Calculations on Li8FeO6 [P-1] with r2SCAN+U yield an electron effective mass m_e* at 3° from c of 3.0 m_0, an effective electron mass at 2° to the a direction of 5.5 m_0 and a m_e* at 3° from the (010) plane normal of 43 m_0.
Calculations on C12H16K2N12O16Zn [C2/m] with r2SCAN and r2SCAN+rVV10 yield a static k value of 5.